Calculated properties

With r2SCAN+rVV10, we obtain for K₂PdI₄ in I4/mmm an electron effective mass m* of 0.65 mₑ.

Calculations on Li2RaPbSe4 in I-42m with DFT-HSE06 yield an electron effective mass m* of 0.43 mₑ.

Calculations on CaSnS₂ in Fd3̄m with mBEEF yield an electron effective mass m* of 0.39 mₑ.

With r2SCAN+rVV10, we obtain for CsKSrI₄ in I4mm an electron effective mass m* of 0.41 mₑ.

With DFT-PBEsol, we obtain for GaVO₄ in Cmcm an electron effective mass m* of 2.89 mₑ.

Calculations on NaLiSnSe₂ in C2/m with r2SCAN+rVV10 yield an electron effective mass m* of 0.25 mₑ.

With SOGGA, we obtain for ordered NaHf₀.₅Zr₁.₅N₃ in Cm (remark: doubtful) an electron effective mass m* of 0.74 mₑ.

Calculations on NaLi₂Sb₃S₆ in C2/m with DFT-r2SCAN yield an electron effective mass m* of 0.33 mₑ.